{"formula": "ordered Ge1.5Si1.5N4", "sg": "Pm, no. 6", "case": "O substituting for N (site 8 of 8), 12.5% O doping", "xc": "PBEsol", "unit-cell parameter a [Å]": 8.098, "b lattice parameter [Å]": 3.018, "lattice constant c [Å]": 7.825, "mean distance between the dopant and its 3 nearest neighbours [Å]": 1.905, "change in cell volume per atom [%]": 1.359}
{"formula": "Ca4Ga3Si5", "sg": "P-6m2, no. 187", "xc": "r2SCAN", "volume [A^3/atom]": 21.1}
{"formula": "LiCuMnSe2", "sg": "I-4, no. 82", "xc": "r2SCAN", "net magnetization [Bohr magnetons per atom]": 0.00}
{"formula": "LiInS2", "sg": "Pmc21, no. 26", "xc": "r2SCAN with spin-orbit coupling", "r2SCAN spin splitting at the valence band maximum [meV]": 1, "Rashba parameter at the VBM (r2SCAN) [eV Å]": 0.07, "single-axis spin fraction at the valence band edge in r²SCAN [%]": 100, "r2SCAN overall share of valence-band-edge spins along a single axis [%]": 99, "CBM spin splitting (r2SCAN) [meV]": 0.000}